Calculated properties

* Ti3S5Se in R3: optB88-vdW unit cell volume (hexagonal axes, Z = 3) 532.9 Å³, volume per atom 19.74 Å³
* Ba2IrNbO6 in P63/mmc, no. 194: HSE unit cell volume (Z = 4) 548.0 Å³, volume per atom 13.70 Å³
* ErCuAl in P-62m: GGA-PBEsol unit cell volume 165.1 Å³, number of atoms in the cell 9, volume per atom 18.34 Å³
* NbHf2SiC4 in P3m1, no. 156: GGA-PBEsol unit cell volume (8 atoms) 110.6 Å³
* SrMn3I8 in R-3m, no. 166: r²SCAN+U+rVV10 unit cell volume (hexagonal axes, 36 atoms) 1329 Å³
* Ni2Pt2GeSi3 in Pm, no. 6: GGA-PBE unit cell volume 114.1 Å³, number of formula units Z 1, volume per atom 14.26 Å³
* SrMgSi in P42/mmc: r²SCAN unit cell volume (Z = 2) 180.1 Å³, volume per atom 30.01 Å³
* Nb3Al3C in Fd-3m, no. 227: r²SCAN unit cell volume 1641 Å³, number of atoms in the cell 112
* KMgI3 in R-3: r²SCAN+rVV10 unit cell volume (hexagonal axes, 30 atoms) 1178 Å³, volume per atom 39.25 Å³
* CuCd2GaTe4 in I-42m, no. 121: r²SCAN+rVV10 unit cell volume 490.2 Å³, number of atoms in the cell 16
* La4ZnAg5 in Amm2, no. 38: optPBE-vdW unit cell volume (Z = 2) 527.5 Å³
* WTaRuNi in Pmmm, no. 47: AM05 unit cell volume (Z = 1) 56.17 Å³